Compound & Space group & Method & Total spin moment [μB/formula unit] \\
\hline
FePdNi & I4mm & PBEsol & 3.77 \\